HSE06 gives S on O's site next to interstitial N in monoclinic HfO2 [P21/c] (remark: S_O–N_i(+3) can rearrange into a lower defect; S_O–N_i can rearrange into a lower defect; a level of S_O–N_i may be missing) a metastable transition level ε(+4/+3) measured from the VBM of 1.10 eV, a metastable transition level ε(+4/+3) measured down from the CBM of 4.59 eV, a metastable transition level ε(+3/+2) measured from the VBM of 2.13 eV and a metastable transition level ε(+3/+2) measured down from the CBM of 3.55 eV.
r2SCAN gives the complex formed by an O monovacancy and Al replacing Zn (V_O–Al_Zn) in InGaZnO4 [P2/m] (alloy with ordered site occupancy) a metastable transition level ε(+3/+2) measured from the VBM of 1.44 eV and a metastable transition level ε(+2/+1) measured from the VBM of 1.12 eV.